When MnNi in Pmmn is calculated with DFT-HSE06, the unit-cell volume (Z = 2) is 40.72 Å³.